| compound | symmetry | theory | result |
|---|---|---|---|
| orthorhombic Mg1 O4 W1 | Cmcm | optPBE-vdW | unit cell volume (Z = 4) 326.9 Å³ |
| rhombohedral In1 O2 V1 | R3̄m | HISS | volume of the conventional unit cell (hexagonal axes, Z = 3) 153.6 Å³ |
| tetragonal F6 K2 Ni1 Rb1 | I4/m | PBE+U | volume of the unit cell (Z = 2) 354.0 Å³ |
| orthorhombic O6 Si2 Ti1 | C222 | DFT (PBEsol) | volume of the conventional unit cell 283.4 Å³; number of atoms in the cell 18 |
| orthorhombic S4 Tc1 V1 | Pbcm | r2SCAN+rVV10 | unit-cell volume (24 atoms) 414.7 Å³ |
| monoclinic Cu24 N1 P7 S16 Se16 | Cm | r2SCANh | conventional cell volume (Z = 2) 2367 Å³; volume per atom 18.49 Å³ |
| rhombohedral Ag1 In1 P2 Se6 | R3 | r2SCAN+rVV10 | cell volume V (hexagonal axes) 735.6 Å³; number of formula units Z 3; volume per atom 24.52 Å³ |
| triclinic Ge8 H1 N31 Sr32 | P1 | r2SCANh | volume of the conventional unit cell (72 atoms) 1308 Å³; volume per atom 18.17 Å³ |